DFT results

With DFT-r2SCAN, we obtain for rock salt GeS a unit cell volume (Z = 4) of 155.9 Å³ and a volume per atom of 19.48 Å³. With GFN1-xTB (tight binding), we obtain for Al₅P₃As₂ (I4̄m2) a cell volume V (20 atoms) of 429.8 Å³. Calculations on AgMoSi₂ (P4/nmm) with DFT-r2SCAN yield a unit cell volume (Z = 2) of 118.2 Å³. Calculations on ZrO2 (Pnma) with DFT-r2SCAN yield a volume of the unit cell of 172.6 Å³ and a number of formula units Z of 4. With r2SCAN+rVV10, we obtain for CdRbSb (P6₃/mmc) a cell volume of 218.0 Å³ and a number of atoms in the cell of 6. With OFR2, we obtain for Al₆PdLa₂ (P3̄m1) a cell volume V (9 atoms) of 182.8 Å³. Calculations on Pd₂₀Mn₃P₆ (Fm3̄m) with DFT-r2SCAN yield a unit cell volume (Z = 4) of 1727 Å³. With r2SCAN+D3(BJ), we obtain for W₂Mo₂S₅Te₃ (P3m1) a conventional cell volume of 244.3 Å³ and a number of formula units Z of 1. Calculations on CuTi (R3̄m) with EAM (force field) (remark: doubtful: it relaxed to a cell whose proportions differ from the given one's by over 8%) yield a conventional cell volume (hexagonal axes, Z = 3) of 90.17 Å³. With DFT-r2SCAN, we obtain for Pt₃RhNb (Cmcm) a cell volume of 305.3 Å³, a number of atoms in the cell of 20 and a volume per atom of 15.26 Å³. With vdW-DF, we obtain for SrCaAl4O8 (Pm) a conventional cell volume of 159.8 Å³ and a number of formula units Z of 1. With DFT-r2SCAN, we obtain for Co₄LaNaP₄ (P4/mmm) a cell volume V (Z = 1) of 146.5 Å³ and a volume per atom of 14.65 Å³. With DFT-r2SCAN, we obtain for Co2GaAl (P4/mmm) a volume of the unit cell (4 atoms) of 46.08 Å³ and a volume per atom of 11.52 Å³. Calculations on ZrTiB₂ (Amm2) with SevenNet-l3i5 (machine-learned potential) yield a volume of the conventional unit cell of 97.53 Å³ and a number of formula units Z of 2. With DFT-r2SCAN, we obtain for PdMgSr₄Si₂ (I4/mcm) a unit-cell volume of 871.0 Å³ and a number of atoms in the cell of 32. Calculations on Al₂GaInCu₄O₈ (P2/m) with DFT-PBE yield a unit cell volume of 184.6 Å³ and a number of atoms in the cell of 16.